Crystal	Space group	Theory	Result
Mg2PdH4	I4/mmm	DFT-PBEsol	unit cell volume 125.2 Å³; number of atoms in the cell 14
RhSc5	C2/m, monoclinic	DFT-PBEsol	volume of the conventional unit cell (Z = 2) 254.5 Å³; volume per atom 21.21 Å³
C10H12N6O	C2/c, monoclinic	r2SCAN+rVV10	cell volume V (Z = 4) 1159 Å³; volume per atom 9.990 Å³
GaAl3PAs3	Amm2	DFT-r2SCAN	volume of the conventional unit cell (16 atoms) 355.4 Å³; volume per atom 22.21 Å³
Ca6N2SbAs	Fm-3m, cubic	PET-OMat-S+D3(BJ) (machine-learned potential)	cell volume V 860.8 Å³; number of atoms in the cell 40
Rh4As3Se5	R3, rhombohedral	DFT-r2SCAN	cell volume (hexagonal axes) 645.5 Å³; number of atoms in the cell 36
GaCoIrHf	F-43m, cubic	PET-OMat-S (machine-learned potential)	unit cell volume (Z = 4) 240.4 Å³; volume per atom 15.03 Å³
MgGaAl6	Amm2	DFT-r2SCAN	cell volume V (Z = 2) 266.4 Å³